With r²SCAN, we obtain for Nb8Mn3LiO16 (space group P3m1) (remark: the magnetic order is undecided) a total magnetic moment of 4.95 μB per formula unit. With WC, we obtain for ErPtBi (space group F-43m) (remark: another spin order may be lower) a total magnetic moment of 2.68 μB per formula unit. Calculations on Mo2S3 (space group P21/m) with r²SCAN yield a total magnetic moment of 0.1 μB per formula unit. With DFT-LDA, we obtain for Sn3VS4Te4 (space group P3m1) (remark: another spin order may be lower) a total magnetic moment of 1.17 μB per formula unit. With r²SCAN+U, we obtain for Ti7Cr2O17 (space group P-1) a total magnetic moment of 0.00 μB per formula unit. With r²SCAN, we obtain for MnPd2Al6 (space group I4/mmm) (remark: the magnetic order is undecided) a total magnetic moment of 0.00 μB per formula unit. Calculations on CoCr8 (space group I4/mmm) with GGA-PBEsol (remark: other calculations of this phase find no net moment) yield a total magnetic moment of 2.19 μB per formula unit. Calculations on Ru2CeB (space group Pnma) with r²SCAN yield a total magnetic moment of 0.00 μB per formula unit. Calculations on Ni3Ru3Co (space group Imm2) with GGA-PBEsol (remark: another spin order may be lower) yield a total magnetic moment of 2.03 μB per formula unit. With r²SCAN+rVV10, we obtain for PbCsAs (space group P63mc) a total magnetic moment of 0.00 μB per formula unit. With r²SCAN+rVV10, we obtain for SiSe (space group C2/m) a total magnetic moment of 0.00 μB per formula unit. With r²SCAN, we obtain for Pt9RuFe2 (space group P4/mmm) a total magnetic moment of 0.00 μB per formula unit.